1. Zn₂HgSTe₂ (P3m1, No. 156): Stillinger-Weber (force field) unit cell volume 160.6 Å³, number of formula units Z 1, volume per atom 26.76 Å³
2. Zr₃Ge₃N₈ (C2, No. 5): GGA-PBE unit cell volume (Z = 2) 365.0 Å³
3. FrN₄ (P6/mmm, No. 191): r²SCAN+rVV10 unit cell volume 104.2 Å³, number of formula units Z 1
4. Ba₄In₃Ga₃Si₂ (Imm2, No. 44): r²SCAN unit cell volume (24 atoms) 737.7 Å³
5. Cs₂AgCrTe₄ (Fddd, No. 70): r²SCAN+rVV10 unit cell volume (64 atoms) 2395 Å³
6. Ba₂Ca₃O₅ (C2/m, No. 12): r²SCAN unit cell volume 336.6 Å³, number of atoms in the cell 20
7. Mo4Al2CN (P-31m): PET-OMat-S (machine-learned potential) unit cell volume 312.8 Å³, number of atoms in the cell 24, volume per atom 13.03 Å³
8. Li₂PbI₄ (C2/m, No. 12): r²SCAN+rVV10 unit cell volume 486.9 Å³, number of atoms in the cell 14
9. Ba2NH (P63/mmc): r²SCAN+rVV10 unit cell volume (Z = 2) 180.6 Å³
10. TiNb₂Si₆ (C222, No. 21): r²SCAN unit cell volume (18 atoms) 258.7 Å³
11. Mg₂LuSbO₆ (R3, No. 146): r²SCAN unit cell volume (hexagonal axes) 344.0 Å³, number of formula units Z 3
12. WRu₂Ni (P4/mmm, No. 123): PET-OMat-S (machine-learned potential) unit cell volume (4 atoms) 54.28 Å³
13. CaOCl (C2/m, No. 12): PET-MAD-S 1.6 (machine-learned potential) unit cell volume 242.3 Å³, number of atoms in the cell 12, volume per atom 20.20 Å³
14. LiMg3Gd4Cd4 (Amm2): PBE+U unit cell volume 599.5 Å³, number of atoms in the cell 24, volume per atom 24.98 Å³
15. NiCo₂Si₆ (P3̄m1, No. 164): rev-vdW-DF2 unit cell volume (Z = 1) 115.6 Å³
16. hexagonal-diamond Ge (P6₃/mmc, No. 194): PET-MAD-S 1.6 (machine-learned potential) unit cell volume (4 atoms) 92.12 Å³
17. CSi₃ (P4̄m2, No. 115): GFN1-xTB (tight binding) unit cell volume (4 atoms) 64.15 Å³
18. TmMg₂SbN₄ (P2/c, No. 13): r²SCAN+rVV10 unit cell volume 182.1 Å³, number of formula units Z 2
19. AgInSeS (I2₁2₁2₁, No. 24): r²SCAN unit cell volume (Z = 4) 419.3 Å³
20. Hg2Ga (P-62m): PET-OMat-S (machine-learned potential) unit cell volume (9 atoms) 222.3 Å³
21. Ba₂Ga₃Ge (Fmmm, No. 69): r²SCAN unit cell volume (48 atoms) 1359 Å³
22. Y₆SnSiC₂ (Fm3̄m, No. 225): HISS unit cell volume 902.2 Å³, number of atoms in the cell 40
23. monoclinic CuF₂: OFR2 unit cell volume 68.28 Å³, number of formula units Z 2, volume per atom 11.38 Å³
24. Li₄Mg₃O₅ (R3̄m, No. 166): r²SCAN unit cell volume (hexagonal axes, 36 atoms) 307.4 Å³
25. La₂Zn₃P₄ (Pmc2₁, No. 26): r²SCAN+rVV10 unit cell volume 366.7 Å³, number of formula units Z 2
26. HgMn₂GeO₆ (R3, No. 146): PET-OMat-S (machine-learned potential) unit cell volume (hexagonal axes) 346.8 Å³, number of formula units Z 3
27. Fe₃Ni₂Pd₂ (Cmmm, No. 65): r²SCAN unit cell volume (14 atoms) 178.8 Å³, volume per atom 12.77 Å³
28. Sn₂PbCdS₄ (Cmmm, No. 65): PET-OMat-S (machine-learned potential) unit cell volume (16 atoms) 391.0 Å³
29. Ga3AlSeS5 (Cm): PET-OMat-S (machine-learned potential) unit cell volume 464.7 Å³, number of formula units Z 2
30. La₃Mg₇Tl₄ (C2/m, No. 12): r²SCAN unit cell volume (28 atoms) 739.8 Å³
31. Li3CoO (R-3m): r²SCAN unit cell volume (hexagonal axes) 176.9 Å³, number of atoms in the cell 15
32. 4H-SiC: vdW-DF-C09 unit cell volume 84.71 Å³, number of atoms in the cell 8